Simulation summary

Compound & Symmetry & Method & Unit-cell volume [Å³] & Number of formula units Z & Volume per atom [Å³] \\
\hline
Rh$_2$Si & Pnma, No. 62 & HSE06+D3 & 149.3 & 4 & 12.44 \\